When the Th-Sc-Ir compound Th<sub>5</sub>Sc<sub>2</sub>Ir<sub>3</sub> in P4/mbm is calculated with r2SCAN, the unit cell volume (Z = 2) is 532.2 Å³.
When SnSb<sub>2</sub>O<sub>3</sub>Br<sub>2</sub> in P2<sub>1</sub>/m is calculated with r2SCAN+rVV10, the unit cell volume is 385.0 Å³ and the number of formula units Z is 2.
We ran vdW-DF-C09 on the silver zinc gallium selenide AgZn<sub>2</sub>GaSe<sub>4</sub> in Pm and found that its unit cell volume is 194.3 Å³, its number of formula units Z is 1 and its volume per atom is 24.29 Å³.
We ran r2SCAN+rVV10 on the rubidium copper tantalum selenide Rb<sub>2</sub>CuTaSe<sub>4</sub> in Fddd and found that its conventional cell volume (64 atoms) is 1932 Å³.
We ran SevenNet-l3i5 (machine-learned potential) on the barium niobium tin oxide Ba<sub>2</sub>NbSnO<sub>6</sub> in P4/mmm and found that its cell volume V is 146.9 Å³ and its number of atoms in the cell is 10.
When PtLi2H2 in I4/mmm is calculated with PBE, the unit cell volume (10 atoms) is 100.2 Å³ and the volume per atom is 10.02 Å³.
We ran r2SCAN+U+rVV10 on the cesium lithium manganese chloride Cs<sub>2</sub>LiMnCl<sub>6</sub> in P4/mmm and found that its cell volume V (10 atoms) is 257.7 Å³.
When K<sub>2</sub>CdF<sub>2</sub>Cl<sub>2</sub> in I4/mmm is calculated with vdW-DF2, the cell volume V (Z = 2) is 393.5 Å³ and the volume per atom is 28.10 Å³.
We ran r2SCAN on the Pd-Sn compound Pd<sub>3</sub>Sn in Pmmn and found that its volume of the unit cell (8 atoms) is 128.0 Å³ and its volume per atom is 16.00 Å³.
When C<sub>18</sub>H<sub>18</sub>N<sub>2</sub>O<sub>2</sub> in P-1 is calculated with r2SCAN+rVV10, the unit-cell volume (80 atoms) is 721.6 Å³ and the volume per atom is 9.020 Å³.
We ran PBEsol on the Ru-Cu-Zn compound RuCuZn<sub>2</sub> in R-3m and found that its cell volume V (hexagonal axes, 12 atoms) is 155.3 Å³.
When the strontium tin niobium oxide Sr<sub>2</sub>SnNbO<sub>6</sub> in P4/mmm is calculated with MACE-MPA-0 (machine-learned potential), the unit cell volume (10 atoms) is 138.5 Å³.